Simulation summary

## double perovskite barium gadolinium tantalate [I4/m, no. 87]
r2SCAN results
atomic volume: 15 Å^3/atom

## monoclinic sodium tribromide [C2/m, no. 12]
r2SCAN results
heat of formation: -0.9 eV per atom

## B1 hafnium carbide, at 16 GPa
PBEsol results
remark: without LO-TO splitting
top zone-centre optical mode: 503 1/cm

## IrWO5 [Amm2], neutral Ir-on-W antisite, 28-atom cell
PBEsol results
electronic DOS in a window of about ±0.4 eV centered on the Fermi energy: 0.311 states/eV per atom